compound & case & functional & remark & result \\
\hline
monoclinic hafnium oxide & Ti-C pair (Ti$_{\mathrm{Hf}}$–C$_{\mathrm{O}}$) & DFT-r2SCAN & C_O–Ti_Hf(+6) may not be converged; the host may rearrange around C_O(+6); C_O(+6) may not be converged & E$_{bind}$ (> 0 is attractive) for (C$_{\mathrm{O}}$-Ti$_{\mathrm{Hf}}$)$^{6+}$ from C$_{\mathrm{O}}^{6+}$ + Ti$_{\mathrm{Hf}}^{0}$ 0.78 eV \\
alpha-alumina & Mg-F pair (Mg$_{\mathrm{Al}}$–F$_{\mathrm{O}}$) & DFT-r2SCAN & - & E$_{bind}$ (> 0 is attractive) for (F$_{\mathrm{O}}$-Mg$_{\mathrm{Al}}$)$^{0}$ from F$_{\mathrm{O}}^{+}$ + Mg$_{\mathrm{Al}}^{-}$ 0.79 eV; E$_{bind}$ (> 0 is attractive) for (F$_{\mathrm{O}}$-Mg$_{\mathrm{Al}}$)$^{2-}$ from F$_{\mathrm{O}}^{-}$ + Mg$_{\mathrm{Al}}^{-}$ -0.10 eV \\